Simulation summary

| Crystal | Symmetry | System | Functional | Median speed (heat carriers) [km/s] | Median lifetime (heat carriers) [ps] |
|---|---|---|---|---|---|
| Nd₂Cu(SO₄)₂(TeO₃)₂ | P-1 | 300 K | r2SCAN | 2.3 | 7.9 |